DFT results

At the r2SCAN level, Ca<sub>2</sub>CuPt<sub>3</sub> intermetallic in R-3m shows a DOS near E<sub>F</sub> (about ±0.4 eV) of 0.463 states/eV per atom, a modulus of rigidity (Hill average) of 55.09 GPa, a polycrystalline Young's modulus (Hill) of 144.7 GPa, a highest zone-center phonon frequency of the computed cell of 241.2 cm-1, a ν<sub>H</sub> of 0.313 and a longitudinal wave velocity of the polycrystalline aggregate of 4.254 km s⁻¹. At the HSE06 level, SrAu2GaSn in Imm2 shows a lowest zone-center optical phonon frequency (negative if imaginary) of 41.85 cm-1. At the r2SCAN with HSE06's shift level, a-As<sub>37</sub>Ge<sub>23</sub>Te<sub>40</sub> (remark: a learned potential made the glass) shows a RI at 1550 nm of 4.252. At the r2SCAN level, Ag<sub>6</sub>Au<sub>2</sub>Sb (silver gold antimonide) in Immm shows a number of 5p electrons per antimony atom in filled states of 3.7 and a DOS-weighted average of E − E<sub>F</sub> over occupied Sb 5p states of -3.73 eV. At the r2SCAN level, CdGa<sub>2</sub>Te<sub>2</sub>Se<sub>2</sub> in C2 shows a lowest zone-center optical phonon frequency (negative if imaginary) of 53.24 cm-1. According to r2SCAN, LaAg(SO<sub>4</sub>)<sub>2</sub> in P-3m1 has a distance to the convex hull of 45 meV per atom, a cohesion energy of 4.87 eV per atom and a density of 4.04 g/cc. At the r2SCAN level, ThPb intermetallic in I4<sub>1</sub>/amd shows a ρλ along the worst axis of 13.8 ×10⁻¹⁶ Ω m². According to RPA@r2SCAN, RuCu<sub>2</sub>Al intermetallic in F-43m has a formation energy from the elements of -0.2 eV per atom.